Calculated properties

crystal; symmetry; method; mass density [g/cc]; average nearest-neighbor distance [Å]; lattice parameter a [Å]; c-axis lattice parameter [Å]
hexagonal Hf3NbC2Si2; P-6m2; r2SCAN; 9.801; 2.382; 3.249; 26.26